First-principles data

orthorhombic Hf7Sc in Immm was studied in r2SCAN, where its energy above hull (E_hull) equals 25 meV/atom, its cohesive energy (E_coh) equals 6.05 eV atom⁻¹, its D(EF) equals 0.44 per eV per atom, its unrenormalized Sommerfeld coefficient γ0 equals 8.24 mJ/(mol K²), its density equals 11.84 g/cm3 and its formation energy with SOC equals 0.021 eV atom⁻¹.
hexagonal ZnTi4SbN2 in P-6m2 was studied in r2SCAN, where its energy above hull (E_hull) equals 135 meV/atom, its cohesive energy (E_coh) equals 5.14 eV atom⁻¹, its D(EF) equals 0.67 per eV per atom, its unrenormalized Sommerfeld coefficient γ0 equals 12.72 mJ/(mol K²), its density equals 6.13 g/cm3 and its formation energy with SOC equals -1.097 eV atom⁻¹.
monoclinic AgY2Ge2 in C2/m was studied in r2SCAN, where its energy above hull (E_hull) equals 69 meV/atom, its cohesive energy (E_coh) equals 4.53 eV atom⁻¹, its D(EF) equals 0.43 per eV per atom, its unrenormalized Sommerfeld coefficient γ0 equals 5.05 mJ/(mol K²) and its density equals 6.62 g/cm3.
Ce2EuS2F4 in I4/mmm was studied in r2SCAN, where its energy above hull (E_hull) equals 17 meV/atom, its cohesive energy (E_coh) equals 5.78 eV atom⁻¹, its D(EF) equals 0.82 per eV per atom, its unrenormalized Sommerfeld coefficient γ0 equals 17.37 mJ/(mol K²) and its density equals 5.97 g/cm3.
Within r2SCAN, Mg2NiGa2 in C2/m is found to have an energy above hull (E_hull) of 48 meV/atom, a cohesive energy (E_coh) of 3.00 eV atom⁻¹, a D(EF) of 0.34 per eV per atom, an unrenormalized Sommerfeld coefficient γ0 of 4.00 mJ/(mol K²) and a density of 4.81 g/cm3.
Within r2SCAN, Ag4SF3 in P2/c is found to have an energy above hull (E_hull) of 39 meV/atom, a cohesive energy (E_coh) of 3.03 eV atom⁻¹, a D(EF) of 0.45 per eV per atom, an unrenormalized Sommerfeld coefficient γ0 of 8.48 mJ/(mol K²) and a density of 7.10 g/cm3.
Within r2SCAN, orthorhombic CrTaZr in Imma is found to have an energy above hull (E_hull) of 81 meV/atom, a cohesive energy (E_coh) of 5.63 eV atom⁻¹, a D(EF) of 1.06 per eV per atom, an unrenormalized Sommerfeld coefficient γ0 of 7.53 mJ/(mol K²), a density of 9.77 g/cm3 and a formation energy with SOC of 0.072 eV atom⁻¹.
Y2Pt4AlSi3 in P-4m2 was studied in r2SCAN, where its energy above hull (E_hull) equals 0.0 meV/atom, its cohesive energy (E_coh) equals 6.06 eV atom⁻¹, its D(EF) equals 0.49 per eV per atom, its unrenormalized Sommerfeld coefficient γ0 equals 11.5 mJ/(mol K²), its density equals 10.22 g/cm3 and its formation energy with SOC equals -1.195 eV atom⁻¹.
tetragonal In5CoDy in P4/mmm was studied in r2SCAN, where its energy above hull (E_hull) equals 0.0 meV/atom, its D(EF) equals 0.31 per eV per atom, its unrenormalized Sommerfeld coefficient γ0 equals 5.11 mJ/(mol K²) and its density equals 8.63 g/cm3.
Within r2SCAN, orthorhombic RhCa3Ba in Pmma is found to have an energy above hull (E_hull) of 17 meV/atom, a cohesive energy (E_coh) of 2.97 eV atom⁻¹, a D(EF) of 0.54 per eV per atom, an unrenormalized Sommerfeld coefficient γ0 of 6.40 mJ/(mol K²) and a density of 3.12 g/cm3.
Within r2SCAN, monoclinic AlAu2Sr2 in C2/m is found to have an energy above hull (E_hull) of 36 meV/atom, a cohesive energy (E_coh) of 3.51 eV atom⁻¹, a D(EF) of 0.67 per eV per atom, an unrenormalized Sommerfeld coefficient γ0 of 7.85 mJ/(mol K²), a density of 7.42 g/cm3 and a formation energy with SOC of -0.721 eV atom⁻¹.
monoclinic HfLa2CaP4 in P2/m was studied in r2SCAN, where its energy above hull (E_hull) equals 89 meV/atom, its cohesive energy (E_coh) equals 5.28 eV atom⁻¹, its D(EF) equals 0.11 per eV per atom, its unrenormalized Sommerfeld coefficient γ0 equals 2.08 mJ/(mol K²), its density equals 5.34 g/cm3 and its formation energy with SOC equals -1.550 eV atom⁻¹.